1. Sc3Ag2In [P4/mmm]: PBEsol bulk modulus K 86 GPa
2. MgScCu$_4$ [No. 216]: PBEsol bulk modulus K 116 GPa
3. (C$_4$H$_6$O$_4$)(CH$_4$ON$_2$) [No. 2]: r2SCAN+rVV10 bulk modulus K 16 GPa
4. CrTi$_3$Te$_8$ [No. 166]: r2SCAN+rVV10 bulk modulus K 29 GPa
5. Al$_4$InP$_3$Se$_3$ [No. 25]: MACE-MPA-0 (machine-learned potential) bulk modulus K 52 GPa
6. Mg$_3$Sn(CO$_3$)$_4$ [No. 155]: r2SCAN bulk modulus K 106 GPa
7. VMoAs$_2$ [No. 26]: r2SCAN bulk modulus K 131 GPa
8. cubic thallium iodide: r2SCAN+rVV10 bulk modulus K 24 GPa; vs experiment: TlI (Cmcm): bulk modulus = 17.1 GPa
9. V6AuSn [Pm-3]: r2SCAN bulk modulus K 132 GPa
10. Cs$_3$B$_3$Se$_{10}$ [No. 2]: r2SCAN+rVV10 bulk modulus K 19 GPa
11. Zr$_3$Cu$_4$Si$_4$ [No. 71]: r2SCAN bulk modulus K 157 GPa
12. Ba$_2$Zn$_2$AsPO [No. 8]: r2SCAN bulk modulus K 58 GPa
13. AgGa$_6$Al$_{12}$ [No. 148]: r2SCAN bulk modulus K 71 GPa
14. half-Heusler zirconium nickel tin [No. 216]: r2SCAN bulk modulus K 132 GPa
15. HoMnB$_4$ [No. 55]: r2SCAN bulk modulus K 195 GPa
16. K$_2$HI$_2$O$_6$Cl [No. 29]: r2SCAN bulk modulus K 26 GPa
17. ZrIrIn$_5$ [No. 123]: r2SCAN bulk modulus K 98 GPa
18. InAsO$_3$ [No. 62]: r2SCAN+rVV10 bulk modulus K 131 GPa
19. Re$_4$S$_4$Te$_3$Se [No. 160]: MACE-MPA-0 (machine-learned potential) bulk modulus K 87 GPa
20. CaNi$_2$Ga$_5$ [No. 71]: r2SCAN bulk modulus K 87 GPa
21. FeCoB [No. 51]: r2SCAN bulk modulus K 251 GPa
22. Hf$_2$Rh$_2$In [No. 127]: r2SCAN bulk modulus K 160 GPa
23. LaCuTeS [No. 14]: r2SCAN bulk modulus K 65 GPa
24. Cs$_2$KRbSe$_6$ [No. 8]: PET-OMAD-S (machine-learned potential) bulk modulus K 15 GPa
25. ZnHg$_4$Se$_2$Te$_3$ [No. 119]: PBEsol bulk modulus K 47 GPa
26. TiTa$_2$Mo$_4$ [No. 12]: EAM (force field) bulk modulus K 215 GPa
27. Ni$_4$PdAu [No. 216]: r2SCAN bulk modulus K 195 GPa
28. TiTeSe [No. 156]: r2SCAN+rVV10 bulk modulus K 33 GPa
29. HTeO3 [Pna21]: r2SCAN+rVV10 bulk modulus K 49 GPa
30. La$_2$Pd$_3$AuGe$_4$ [No. 115]: r2SCAN bulk modulus K 114 GPa
31. MgSnSb$_2$ [No. 122]: SevenNet-0 (machine-learned potential) bulk modulus K 41 GPa
32. NaCuInGaTe$_4$ [No. 82]: PET-OMAD-S (machine-learned potential) bulk modulus K 36 GPa